First-principles data

r²SCAN+rVV10, harmonic, at constant volume predicts that MgB2O4 in C2/c has a C_V(298 K) from r2SCAN harmonic phonons of 91.7 J/(mol K).
r²SCAN predicts that ScRu2Al10 in Cmcm has an energy above the convex hull of 3 meV atom⁻¹, an energy of cohesion of 4.56 eV atom⁻¹, an electronic density of states at the Fermi level N(E_F) of 0.29 per eV per atom, an unenhanced Sommerfeld coefficient γ of 9.0 mJ/(mol K²) and a theoretical density of 4.19 g/cm^3.
r²SCAN gives ScPd3Au4 in Immm an energy above the convex hull of 6 meV atom⁻¹, an energy of cohesion of 4.24 eV atom⁻¹, an electronic density of states at the Fermi level N(E_F) of 0.40 per eV per atom, an unenhanced Sommerfeld coefficient γ of 7.52 mJ/(mol K²), a theoretical density of 14.39 g/cm^3 and a formation energy per atom including spin-orbit coupling of -0.489 eV atom⁻¹.
a learned potential, harmonic, at constant volume, on a structure that the potential relaxed and DFT didn't gives KH2S3 in P1 a harmonic heat capacity at 298 K by a learned potential of 111.6 J/(mol K).
r²SCAN gives Ti6CoIr5 in Cmmm an energy above the convex hull of 29 meV atom⁻¹, an energy of cohesion of 6.56 eV atom⁻¹, an electronic density of states at the Fermi level N(E_F) of 0.77 per eV per atom, an unenhanced Sommerfeld coefficient γ of 21.8 mJ/(mol K²), a theoretical density of 12.34 g/cm^3 and a formation energy per atom including spin-orbit coupling of -0.849 eV atom⁻¹.
GGA-PBEsol gives AuInS2 in R-3m a lowest ω_opt(Γ) (< 0 if imaginary) of 63.90 cm-1, a direction-averaged CLTE at 300 K of 3.908 ppm/K, a linear thermal expansivity normal to the c-axis at 300 K of 3.243 ppm/K, a c-axis coefficient of thermal expansion (CTE) at 300 K of 5.236 ppm/K, an average Grüneisen parameter at 300 K of 0.400 and a molar heat capacity at constant pressure and 300 K of 91.52 J/(mol K).
PBEsol+DMFT predicts that a (10-10)-oriented surface of Y2FeCo3 in P6_3/mmc (8.8-Å-thick slab) has a Sommerfeld coefficient γ of 73.32 mJ/(mol K²).
r²SCAN gives Hf4RuRh3 in I4/mmm an energy above the convex hull of 60 meV atom⁻¹, an energy of cohesion of 6.87 eV atom⁻¹, an electronic density of states at the Fermi level N(E_F) of 0.70 per eV per atom, an unenhanced Sommerfeld coefficient γ of 13.28 mJ/(mol K²), a theoretical density of 13.62 g/cm^3 and a formation energy per atom including spin-orbit coupling of -0.873 eV atom⁻¹.
r²SCAN gives Ca2Pd3P in R-3m an energy above the convex hull of 114 meV atom⁻¹, an energy of cohesion of 4.12 eV atom⁻¹, an electronic density of states at the Fermi level N(E_F) of 0.44 per eV per atom, an unenhanced Sommerfeld coefficient γ of 6.24 mJ/(mol K²) and a theoretical density of 6.64 g/cm^3.
r²SCAN+rVV10 predicts that Sr5Al2As6 in Pbam has a vib. entropy (50 K) of 53 J/(mol K), a vib. entropy (100 K) of 170 J/(mol K), a vib. entropy (200 K) of 352 J/(mol K), a vib. entropy (298 K) of 472 J/(mol K), a vib. entropy (600 K) of 693 J/(mol K) and a vib. entropy (1000 K) of 857 J/(mol K).
GGA-PBEsol gives A15 Mo3Ir a direction-averaged CLTE at 300 K of 6.729 ppm/K, an average Grüneisen parameter at 300 K of 2.301, a molar heat capacity at constant pressure and 300 K of 99.00 J/(mol K) and a standard entropy at 298.15 K of 140.72 J/(mol K).
r²SCAN+U gives FeInF6 in P-31c a constant-volume heat capacity at 50 K of 32.8 J/(mol K), a constant-volume heat capacity at 100 K of 81.6 J/(mol K), a constant-volume heat capacity at 200 K of 140.8 J/(mol K), a constant-volume heat capacity at 298 K of 167.2 J/(mol K), a constant-volume heat capacity at 600 K of 190.4 J/(mol K) and a constant-volume heat capacity at 1000 K of 196.0 J/(mol K).
r²SCAN predicts that GdCuO3 in R-3c has a constant-volume heat capacity at 50 K of 20.0 J/(mol K), a constant-volume heat capacity at 100 K of 45.5 J/(mol K), a constant-volume heat capacity at 200 K of 82.0 J/(mol K), a constant-volume heat capacity at 298 K of 100.0 J/(mol K), a constant-volume heat capacity at 600 K of 117.5 J/(mol K) and a constant-volume heat capacity at 1000 K of 122.0 J/(mol K).
a learned potential, harmonic, at constant volume, without any electrons' part, on a structure that the potential relaxed and DFT didn't gives NiRh4Bi5 in P6_3/mmc a harmonic heat capacity at 298 K by a learned potential of 242 J/(mol K).
r²SCAN predicts that Pt5Cu3 in P1 has an energy above the convex hull of 38 meV atom⁻¹, an energy of cohesion of 5.14 eV atom⁻¹, an electronic density of states at the Fermi level N(E_F) of 0.88 per eV per atom, an unenhanced Sommerfeld coefficient γ of 16.64 mJ/(mol K²), a theoretical density of 17.25 g/cm^3 and a formation energy per atom including spin-orbit coupling of -0.117 eV atom⁻¹.
r²SCAN gives Mg8Zn2Ga in C2/m an energy above the convex hull of 33 meV atom⁻¹, an energy of cohesion of 1.83 eV atom⁻¹, an electronic density of states at the Fermi level N(E_F) of 0.32 per eV per atom, an unenhanced Sommerfeld coefficient γ of 8.2 mJ/(mol K²) and a theoretical density of 2.98 g/cm^3.
r²SCAN+U predicts that AgZnNiF6 in C2/c has a constant-volume heat capacity at 50 K of 39.6 J/(mol K), a constant-volume heat capacity at 100 K of 98.1 J/(mol K), a constant-volume heat capacity at 200 K of 167.4 J/(mol K), a constant-volume heat capacity at 298 K of 194.4 J/(mol K), a constant-volume heat capacity at 600 K of 216.0 J/(mol K) and a constant-volume heat capacity at 1000 K of 221.4 J/(mol K).
r²SCAN predicts that GdMgAg in P-62m has an energy above the convex hull of 0.0 meV atom⁻¹, an electronic density of states at the Fermi level N(E_F) of 0.64 per eV per atom, an unenhanced Sommerfeld coefficient γ of 4.56 mJ/(mol K²) and a theoretical density of 6.69 g/cm^3.
r²SCAN+rVV10 predicts that CaYTeSe in R3m has an energy above the convex hull of 57 meV atom⁻¹, an energy of cohesion of 4.87 eV atom⁻¹, an electronic density of states at the Fermi level N(E_F) of 0.40 per eV per atom, an unenhanced Sommerfeld coefficient γ of 3.80 mJ/(mol K²), a theoretical density of 5.13 g/cm^3 and a formation energy per atom including spin-orbit coupling of -1.928 eV atom⁻¹.
r²SCAN predicts that Ba2Ni2Ga3 in C2/m has an energy above the convex hull of 68 meV atom⁻¹, an energy of cohesion of 3.50 eV atom⁻¹, an electronic density of states at the Fermi level N(E_F) of 0.58 per eV per atom, an unenhanced Sommerfeld coefficient γ of 9.52 mJ/(mol K²) and a theoretical density of 6.56 g/cm^3.
r²SCAN+rVV10 gives Ba2MnScTe5 in Cmc21 an energy above the convex hull of 48 meV atom⁻¹, an energy of cohesion of 4.18 eV atom⁻¹, an electronic density of states at the Fermi level N(E_F) of 0.27 per eV per atom, an unenhanced Sommerfeld coefficient γ of 5.67 mJ/(mol K²), a theoretical density of 5.51 g/cm^3 and a formation energy per atom including spin-orbit coupling of -1.441 eV atom⁻¹.
r²SCAN predicts that Nb6PdPt in Pm-3 has a direction-averaged CLTE at 300 K of 6.496 ppm/K, an average Grüneisen parameter at 300 K of 1.715, a molar heat capacity at constant pressure and 300 K of 198.48 J/(mol K) and a standard entropy at 298.15 K of 287.44 J/(mol K).
r²SCAN predicts that Cs2V2O6·H2O in Pbcm has a constant-volume heat capacity at 50 K of 84 J/(mol K), a constant-volume heat capacity at 100 K of 136 J/(mol K), a constant-volume heat capacity at 200 K of 194 J/(mol K), a constant-volume heat capacity at 298 K of 228 J/(mol K), a constant-volume heat capacity at 600 K of 276 J/(mol K) and a constant-volume heat capacity at 1000 K of 296 J/(mol K).
r²SCAN gives Ca2Zr3O8 in C2/m a constant-volume heat capacity at 50 K of 31 J/(mol K), a constant-volume heat capacity at 100 K of 98 J/(mol K), a constant-volume heat capacity at 200 K of 200 J/(mol K), a constant-volume heat capacity at 298 K of 254 J/(mol K), a constant-volume heat capacity at 600 K of 303 J/(mol K) and a constant-volume heat capacity at 1000 K of 316 J/(mol K).
PET-OMAD-S (machine-learned potential) gives L12 TiIr3 in Pm-3m a direction-averaged CLTE at 300 K of 7.821 ppm/K, an average Grüneisen parameter at 300 K of 2.484, a molar heat capacity at constant pressure and 300 K of 96.12 J/(mol K) and a standard entropy at 298.15 K of 131.80 J/(mol K).
r²SCAN predicts that Sr6Pd3Ga in P2_1/m has an energy above the convex hull of 82 meV atom⁻¹, an energy of cohesion of 3.02 eV atom⁻¹, an electronic density of states at the Fermi level N(E_F) of 0.53 per eV per atom, an unenhanced Sommerfeld coefficient γ of 12.5 mJ/(mol K²) and a theoretical density of 4.41 g/cm^3.
r²SCAN+rVV10 gives a-La0.53Ta0.27Al0.15Hf0.05O1.8 (remark: a learned potential made the glass) a phonon entropy S_ph (T = 300 K) of 2.72 k_B per atom and a ZPE of 63.3 meV atom⁻¹.
r²SCAN, quasi-harmonic to first order, at constant pressure, with the electrons' part, if any gives La3In5O12 in Ia-3d a r2SCAN-calculated heat capacity Cp at 300 K of 414 J/(mol K).
PBEsol+DMFT predicts that Co4PtAl5 in P4/mmm has a Sommerfeld coefficient γ of 8.74 mJ/(mol K²).
r²SCAN gives Ca2Pd3Ga9 in C2/c an energy above the convex hull of 0.0 meV atom⁻¹, an energy of cohesion of 3.58 eV atom⁻¹, an electronic density of states at the Fermi level N(E_F) of 0.15 per eV per atom, an unenhanced Sommerfeld coefficient γ of 5.0 mJ/(mol K²) and a theoretical density of 7.10 g/cm^3.
r²SCAN predicts that Ni3Rh2 in I4/mmm has an energy above the convex hull of 31 meV atom⁻¹, an energy of cohesion of 4.94 eV atom⁻¹, an electronic density of states at the Fermi level N(E_F) of 0.91 per eV per atom, an unenhanced Sommerfeld coefficient γ of 10.70 mJ/(mol K²) and a theoretical density of 10.48 g/cm^3.
r²SCAN+rVV10 predicts that Tl4HgI6 in P4/mnc has a constant-volume heat capacity at 50 K of 221 J/(mol K), a constant-volume heat capacity at 100 K of 257 J/(mol K), a constant-volume heat capacity at 200 K of 270 J/(mol K), a constant-volume heat capacity at 298 K of 273 J/(mol K), a constant-volume heat capacity at 600 K of 274 J/(mol K) and a constant-volume heat capacity at 1000 K of 274 J/(mol K).